formula; symmetry; case; method; distance from Y to its farthest first-shell neighbor [Å]; perpendicular strain ε_⊥ along the (001) normal [%]
X2-yttrium orthosilicate; C2/c; +1% biaxial strain in the (001) plane; r2SCAN meta-GGA; 2.611; -0.598